Formula, Space group, Theory, Remark, Magnetic moment [μB/formula unit]
Zn3Te2S, Cc, r2SCAN+rVV10, -, 0.00
NbNiRuRh, "Pmmm, orthorhombic", r²SCAN, -, 0.2
TiAlSe3, "Pnma, orthorhombic", HSE, other calculations of this phase find no net moment, 1.0
TlAgS, "Pnma, orthorhombic", r2SCAN+rVV10, -, 0.00
"silver(I,III) oxide (AgO)", "I4_1/acd, tetragonal", r²SCAN, -, 0.00
LiYGa4, "P-6m2, hexagonal", r2SCAN+rVV10, -, 0.00
Hf2CoNiSi2, "R3m, rhombohedral", revTPSS, another spin order may be lower, 0.88
NaAsS2, "P2_1, monoclinic", r²SCAN, -, 0.00
Ba2HgO, "Cmme, orthorhombic", GGA-PBE, -, 0.00
Si6AsH3, Cmc21, HSEsol, -, 0.00
Fe5PO8, "C2, monoclinic", r²SCAN, -, 0.01
ThCoSb, "F-43m, cubic", r²SCAN, -, 0.00
Ba2FeNi3P8, "P-4m2, tetragonal", r²SCAN, another spin order may be lower, 1.71
Mn2Ir3Pt3B2, "P4mm, tetragonal", GGA-PBE, another spin order may be lower, 9.81
Y3Ni2MnAl3, P-62m, GGA-PBEsol, another spin order may be lower, 3.00
CuCoMnO4, Cmcm, r²SCAN, another spin order may be lower, 1.00
Li4SiB2, "P-6m2, hexagonal", r²SCAN, -, 0.00
Ni3Pd4Cu2, "C2/m, monoclinic", r²SCAN, -, 3.56
Ti2WMn3, "P4/mmm, tetragonal", GGA-PBEsol, -, 0.48
SrThN2, "R-3m, rhombohedral", r²SCAN, -, 0.00
Sr2Rh3Cu, "R-3m, rhombohedral", r²SCAN, the magnetic order is undecided, 0.00
DyY2PdIn5, Amm2, HSE, another spin order may be lower, 5.17
SrHfZr2N4, "R3m, rhombohedral", r²SCAN, -, 0.00
Y2Pd, Pnma, GGA-PBEsol, -, 0.00